Simulation summary

NaSrHfSbO6 [F-43m] was studied in DFT-HSE06, where its volume of the conventional unit cell equals 517.6 Å³, its number of formula units Z equals 4 and its volume per atom equals 12.94 Å³.
Zr2InC MAX phase [P6_3/mmc] was studied in vdW-DF3-opt2, where its unit-cell volume equals 145.4 Å³ and its number of formula units Z equals 2.
SnSiGe [Cm] was studied in DFT-r2SCAN, where its unit-cell volume (Z = 4) equals 305.6 Å³ and its volume per atom equals 25.47 Å³.
Within CAM-B3LYP+SOC, In4AsSb3 [I-42m] is found to have a unit-cell volume of 529.2 Å³ and a number of formula units Z of 2.
ScSe [P63/mmc] was studied in DFT-r2SCAN, where its unit-cell volume equals 82.60 Å³ and its number of formula units Z equals 2.
Within DFT-PBE, RbTlSnF6 [P3m1] is found to have a volume of the conventional unit cell (9 atoms) of 165.6 Å³.
Within r2SCAN+rVV10, mackinawite (FeS) [P4/nmm] is found to have a cell volume of 73.48 Å³, a number of atoms in the cell of 4 and a volume per atom of 18.37 Å³.
ZnBe2Te3 [Cc] was studied in r2SCAN+rVV10, where its conventional cell volume equals 582.7 Å³ and its number of formula units Z equals 4.